Calculations on BeHf2B3 in P6/mmm with r²SCAN yield a formation energy of -0.9 eV per atom.
Calculations on Y5Rh2Sn in I4/mcm with r²SCAN yield a formation energy of -0.7 eV per atom.
With r2SCAN+rVV10, we obtain for VTi2S6 in P-1 a formation energy of -1.3 eV per atom.
With r²SCAN, we obtain for CoAgS2 in R3m a formation energy of -0.4 eV per atom.
Calculations on Ga15SbS16 in P3m1 with HSE06+D3 yield a formation energy of -0.6 eV per atom.
Calculations on Zr2Sn3 in C2/m with r²SCAN yield a formation energy of -0.4 eV per atom.
With rev-vdW-DF2, we obtain for HfSTe in P-6m2 a formation energy of -1.0 eV per atom.
With r²SCAN, we obtain for ZnGdPO in R-3m a formation energy of -2.0 eV per atom.